r²SCAN gives Bi12GeO20 (space group I23) a total spin moment per formula unit of 0.00 μB.
r²SCAN gives K₂La₂MnTe₅ (space group Cm) a total magnetic moment of 0.00 μB per formula unit.